Simulation summary

AuMnSb in P4/nmm was studied in LDA (remark: not the ground state), where its unit cell volume (Z = 2) equals 115.3 Å³.